Computed values

- SrLaMo in P-1: the learned potential PET-MAD, at its own relaxed structure and not DFT's V0 (MLIP-relaxed structure) 36.73 Å³/atom, formation energy from a machine learning potential at its own optimized geometries 0.079 eV atom⁻¹, MLIP energy above competing phases (MLIP-relaxed structures) 79 meV atom⁻¹
- SrPtTe3 in Pnma: the learned potential PET-MAD, at its own relaxed structure and not DFT's V0 (MLIP-relaxed structure) 29.26 Å³/atom, formation energy from a machine learning potential at its own optimized geometries -1.002 eV atom⁻¹, MLIP energy above competing phases (MLIP-relaxed structures) 102 meV atom⁻¹